Simulation summary

We ran PET-MAD-S 1.6 (machine-learned potential) on In4As3Bi in Amm2 and found that its lowest zone-centre optic mode frequency (negative when imaginary) is 29.46 cm⁻¹. When SrPbF6 in R-3, #148 (shear strain of +6.75% between the [1-100] and [11-20] directions) is calculated with PBEsol, the lowest zone-centre optic mode frequency (negative when imaginary) is 29.51 cm⁻¹, the average ε_∞ is 2.064 and the directionally averaged long-wavelength refractive index is 1.437. We ran PBEsol on Cu2CdHfSe2Te2 in Fmm2, #42 (+0.5% (001) biaxial strain) and found that its lowest zone-centre optic mode frequency (negative when imaginary) is 35.03 cm⁻¹. When ordered In0.5Ga0.5P0.5Sb0.5 in Pmm2, #25 (+3% (100) biaxial strain) is calculated with PBEsol, the lowest zone-centre optic mode frequency (negative when imaginary) is 55.85 cm⁻¹, the mean κ_lat (T = 300 K) is 13.64 W m-1 K-1 and the isotopically pure lattice thermal conductivity κ_pure at 300 K, averaged over x, y and z is 13.83 W m-1 K-1. When Pd5Sn7 in I4mm (-1.5% uniaxial strain along [100]) is calculated with PBEsol, the lowest zone-centre optic mode frequency (negative when imaginary) is 55.71 cm⁻¹. We ran r2SCAN+D3(BJ) on TeSe2 in C2, #5 (-2% [010] uniaxial strain) and found that its lowest zone-centre optic mode frequency (negative when imaginary) is 104.9 cm⁻¹. When PdNiSn4 in P4/mmm (at 6 GPa) is calculated with PBEsol, the lowest zone-centre optic mode frequency (negative when imaginary) is 82.63 cm⁻¹. We ran r2SCAN on HfSn3O8 in C222 and found that its lowest zone-centre optic mode frequency (negative when imaginary) is 105.9 cm⁻¹, its mean κ_lat (T = 300 K) is 18.07 W m-1 K-1 and its isotopically pure lattice thermal conductivity κ_pure at 300 K, averaged over x, y and z is 18.34 W m-1 K-1.